Computed values

r2SCAN+rVV10 run on film of hexagonal WB2(0001) on trigonal CaZn2As2(0001) finished: shortest interatomic distance across the interface = 2.56 Å, potential step due to the interface dipole = 0.89 eV
DFT (r2SCAN) run on Ba3In3Al [C2/m] finished: bulk elastic modulus = 27 GPa
DFT (r2SCAN) run on Dy2GeO5 [C2/c] finished: static dielectric constant = 11.6
DFT (r2SCAN) run on SrAu8Bi3 [R3m] finished: elastic shear modulus = 22.6 GPa, E-modulus = 62.7 GPa, negative ratio of transverse to axial strain = 0.39, D_calc = 14.5 g/cc, bulk modulus under hydrostatic loading = 94.2 GPa, Ranganathan–Ostoja-Starzewski anisotropy index = 0.15
TASK run on RuCo2Ag [P3m1] finished: average DOS within approximately ±0.2 eV of the Fermi level = 0.850 states/eV per atom, average band velocity magnitude at EF = 3.473 10⁵ m/s, near-EF spin polarization = -24.78 %, maximum atom-resolved spin moment = 1.968 μB
DFT (r2SCAN) run on TaMn2Pd9 (1 0 0) [P4/mmm] finished: surface energy per unit area = 1.87 J m⁻²
DFT (PBEsol) run on GaSi5 [P-3m1] finished: lowest ω_opt(Γ) (< 0 if imaginary) = -50.89 1/cm
DFT (r2SCAN) run on TiPd2Al3 [P4/mmm] finished: E_f = -0.75 eV/atom